| Formula | Space group | Functional | Result |
|---|---|---|---|
| NaBaPdH3 | P63/mmc | r2SCANh | unit cell volume 191.9 Å³; number of formula units Z 2 |
| tetragonal Ir2WTiY | I-4m2, tetragonal | DFT-r2SCAN | cell volume (10 atoms) 193.1 Å³ |